Calculated properties

| Formula | Symmetry | Case | Method | Remark | Result |
|---|---|---|---|---|---|
| Ga₄SiO₈ | C2/m | valence-band holes | HSE06+SOC | The holes are so heavy that they may hop rather than move in bands, which the calculation assumes | S (600 K, doping 1e+18 cm⁻³) 773 uV/K; S (600 K, doping 1e+19 cm⁻³) 574 uV/K; S (600 K, doping 1e+20 cm⁻³) 376 uV/K; S (600 K, doping 1e+21 cm⁻³) 177 uV/K |
| tetragonal TlSe | I4/mcm | holes | r²SCAN+SOC | The undoped crystal's own electrons and holes change the coefficient by 10 μV/K or more up to 10¹⁸ per cm³ at 300 K, up to 10¹⁹ at 600 K and up to 10²⁰ at 900 K, and the second set's often at heavier doping and lower temperature too. Those values, of which some even have their sign reversed, hang on the gap, and on giving electrons and holes the same relaxation time. r2SCAN usually makes a gap too narrow. HSE06 gives these bands a gap of 0.44 eV | S (600 K, doping 1e+18 cm⁻³) -99 uV/K; S (600 K, doping 1e+19 cm⁻³) 33 uV/K; S (600 K, doping 1e+20 cm⁻³) 116 uV/K |
| ScInSe₂ | R3m | valence-band holes | r²SCAN+SOC | The undoped crystal's own electrons and holes change the coefficient by 10 μV/K or more up to 10¹⁹ per cm³ at 300 K, up to 10¹⁹ at 600 K and up to 10²⁰ at 900 K, and the second set's often at heavier doping and lower temperature too. Those values, of which some even have their sign reversed, hang on the gap, and on giving electrons and holes the same relaxation time. r2SCAN usually makes a gap too narrow. HSE06 gives these bands a gap of 0.36 eV | S (600 K, doping 1e+18 cm⁻³) -3 uV/K; S (600 K, doping 1e+19 cm⁻³) 46 uV/K; S (600 K, doping 1e+20 cm⁻³) 78 uV/K |
| Rb₂CaH₄ | I4/mmm | valence-band holes | HSE06+SOC | - | S (600 K, doping 1e+18 cm⁻³) 775 uV/K; S (600 K, doping 1e+19 cm⁻³) 576 uV/K; S (600 K, doping 1e+20 cm⁻³) 378 uV/K; S (600 K, doping 1e+21 cm⁻³) 182 uV/K |